Computed values

Calculations on Fr₂N₂Br [C2/m] with DFT (PBEsol) yield a unit cell volume (Z = 2) of 352.8 Å³.

Calculations on TlNa₂PO₄ [I-42m] with DFT (r2SCAN) yield a unit cell volume (16 atoms) of 231.5 Å³.

With DFT (r2SCAN), we obtain for NiWB [P-62m] a unit cell volume of 92.43 Å³, a number of atoms in the cell of 9 and a volume per atom of 10.27 Å³.

With hybrid DFT (HSE06), we obtain for ZnO [P63mc] a unit cell volume (20 atoms) of 238.7 Å³ and a volume per atom of 11.93 Å³.

Calculations on Y₂LaB₆ [R-3m] with HSEsol yield a unit cell volume (hexagonal axes) of 337.6 Å³, a number of formula units Z of 3 and a volume per atom of 12.50 Å³.

Calculations on HgPbS₂ [R3m] with DFT (r2SCAN) yield a unit cell volume (hexagonal axes) of 329.6 Å³ and a number of formula units Z of 3.

Calculations on Al₃InP₂As₂ [Cm] with DFT (PBEsol) yield a unit cell volume of 364.3 Å³, a number of formula units Z of 2 and a volume per atom of 22.77 Å³.

Calculations on strontium orthogermanate (Sr₂GeO₄) [I4/mmm] with DFT (PBEsol) yield a unit cell volume of 181.4 Å³ and a number of formula units Z of 2.